Computed values

ordered Hg$_{0.25}$Zn$_{0.75}$S (space group No. 215), conduction electrons
functional: r²SCAN with spin–orbit coupling
Seebeck coefficient at 900 K (doping 1e+18 per cm³): -412 μV/K
Seebeck coefficient at 900 K (doping 1e+19 per cm³): -222 μV/K
Seebeck coefficient at 900 K (doping 1e+20 per cm³): -81 μV/K

La$_4$N$_2$S$_3$ (space group No. 58), holes
functional: r²SCAN with spin–orbit coupling
Seebeck coefficient at 900 K (doping 1e+18 per cm³): 688 μV/K
Seebeck coefficient at 900 K (doping 1e+19 per cm³): 493 μV/K
Seebeck coefficient at 900 K (doping 1e+20 per cm³): 296 μV/K
Seebeck coefficient at 900 K (doping 1e+21 per cm³): 120 μV/K

Heusler Ru$_2$VGa, holes
functional: HSE06 with spin–orbit coupling
Seebeck coefficient at 900 K (doping 1e+18 per cm³): 16 μV/K
Seebeck coefficient at 900 K (doping 1e+19 per cm³): 26 μV/K
Seebeck coefficient at 900 K (doping 1e+20 per cm³): 97 μV/K
Seebeck coefficient at 900 K (doping 1e+21 per cm³): 72 μV/K

ilmenite-type LiNbO3 (space group R-3), holes
functional: HSE06 with spin–orbit coupling
Seebeck coefficient at 900 K (doping 1e+18 per cm³): 866 μV/K
Seebeck coefficient at 900 K (doping 1e+19 per cm³): 668 μV/K
Seebeck coefficient at 900 K (doping 1e+20 per cm³): 470 μV/K
Seebeck coefficient at 900 K (doping 1e+21 per cm³): 273 μV/K